Computed values

Task: estimate the BEEF-vdW result for a neutral O vacancy defect in Ti3ZnO in Cmcm (30-atom simulation cell).
Answer: density of states within about 0.4 eV of the Fermi energy 0.867 states/eV per atom

Q: What does DFT (LDA) give for BaY2Se3 in P-3m1 (17% unlike-species pairs, P3m1 ordering)?
A: The density of states within about 0.4 eV of the Fermi energy is 0.401 states/eV per atom.